Simulation summary

PBEsol predicts that PtPdFe2 [C2/m, No. 12] has a unit cell volume of 107.1 Å³ and a number of formula units Z of 2.
revTPSS predicts that Li3P [Pm-3n] has a volume of the conventional unit cell of 108.0 Å³, a number of atoms in the cell of 8 and a volume per atom of 13.50 Å³.
r²SCAN+rVV10 predicts that Ca4S3 [R-3m, No. 166] has a cell volume (hexagonal axes, Z = 3) of 539.7 Å³.
PBE predicts that V2Se8I [I422, No. 97] has a unit cell volume (44 atoms) of 1197 Å³ and a volume per atom of 27.21 Å³.
r2SCAN gives Al8AsP3Sb4 [C2, No. 5] a unit cell volume of 797.1 Å³ and a number of formula units Z of 2.
r2SCAN gives PtSbSe [Pmn21, No. 31] a cell volume V (6 atoms) of 135.7 Å³ and a volume per atom of 22.62 Å³.
PBEsol predicts that TiWCN [Cm, No. 8] has a volume of the conventional unit cell of 237.6 Å³, a number of formula units Z of 6 and a volume per atom of 9.899 Å³.
PBEsol gives CrTiCN [R3m, No. 160] a unit cell volume (hexagonal axes) of 108.2 Å³ and a number of formula units Z of 3.